Simulation summary

## Ag$_{2}$GeSe$_{2}$S (space group Cmc2$_{1}$, No. 36)
HSE06 + SOC results
undoped thermopower S at 600 K with relaxation time inversely proportional to the DOS: -879 μV K⁻¹
undoped thermopower S at 900 K with relaxation time inversely proportional to the DOS: -584 μV K⁻¹

## gadolinium oxynitrate (GdO(NO$_{3}$)) (space group Aem2, No. 39)
r2SCAN+rVV10 results
hull distance: 0.0 meV per atom
atomization energy per atom: 5.24 eV atom⁻¹
ρ$_{calc}$: 5.31 g cm⁻³

## Ag2ZnSiSeS3 (space group Cm)
DD-RSH-CAM with spin-orbit coupling results
theoretical VBM–CBM gap: 2.47 eV

## Zn$_{2}$Ga (space group I4/mmm, No. 139)
DFT (r2SCAN) results
magnitude of the Ga quadrupole coupling constant: 44.4 MHz
highest Ga NQR frequency: 22.2 MHz